DFT results

* YInGa2Br6 [R3]: r2SCAN+rVV10 4p orbital population per Ga atom (occupied states) 0.9, 4p orbital population per Br atom (occupied states) 5.3, barycentre of the filled part of the Br 4p band referenced to the valence band edge Ev -2.57 eV
* NiPt [P-3m1]: DFT-r2SCAN B0 227 GPa
* BaGe2P2 [P42mc], V_Ba center, 2a site at x = 0, y = 0, z = 0, growth conditions giving the lowest defect formation energy: r2SCAN with HSE06 band edges E_form (EF at midgap) 0.75 eV
* tokyoite (Ba2MnV2O8(OH)): r2SCAN+U mean Mn spin magnetic moment including the spin polarization it induces 4 Bohr magnetons